Task: estimate the r²SCAN + SOC result for Pb$_{3}$Bi$_{2}$Se$_{6}$ [R$\bar{3}$m].
Answer: valence-band spin splitting 0.00 meV, spin-splitting coefficient α$_{VB}$ 0.00 eV Å, conduction-electron spin splitting 0.00 meV and CB spin-splitting coefficient α 0.00 eV Å

Task: estimate the r²SCAN + SOC result for C$_{20}$H$_{20}$N$_{6}$O$_{8}$Zn [P$\bar{1}$].
Answer: valence-band spin splitting 0.00 meV, spin-splitting coefficient α$_{VB}$ 0.00 eV Å, conduction-electron spin splitting 0.00 meV and CB spin-splitting coefficient α 0.00 eV Å

Q: What does r²SCAN + SOC give for Pb2CdO2Cl2 [C2/m]?
A: The valence-band spin splitting is 0.00 meV, the spin-splitting coefficient α$_{VB}$ is 0.00 eV Å, the conduction-electron spin splitting is 0.00 meV and the CB spin-splitting coefficient α is 0.00 eV Å.

Q: What does r²SCAN + SOC give for cubic sodium chlorate?
A: The valence-band spin splitting is 3 meV and the conduction-electron spin splitting is 13 meV.